Calculations on Sc2AlN in P63/mmc with DFT-r2SCAN yield a bulk modulus B of 113 GPa.

Calculations on FeNi₂O₆Sn in #146 with r2SCAN+U yield a bulk modulus B of 195 GPa.

Calculations on CaCl₄Na₂ in #65 with DFT-PBEsol yield a bulk modulus B of 16 GPa.

With r2SCAN+U, we obtain for MgMn₂O₈V₂ in #38 a bulk modulus B of 102 GPa.